Crystal, Symmetry, System, Method, Result
monoclinic HfZrTiNi3PdAs4, Pm, -, r²SCAN, ρλ along the worst axis 333 ×10⁻¹⁶ Ω m²
orthorhombic SrBiSe3, P2_12_12_1, -, r2SCAN+rVV10, energy above the hull (EAH) 0.0 meV atom⁻¹; cohesive energy per atom 3.71 eV atom⁻¹; calculated density 6.32 g/cm³; E_form (SOC) -1.142 eV atom⁻¹
tetragonal Ga3NP2, I-4m2, -2% uniaxial deformation along [001], GGA-PBEsol, V/N 16.7 Å³ per atom
rhombohedral CoPdPt2, R3m, -, r²SCAN, bulk modulus K 231 GPa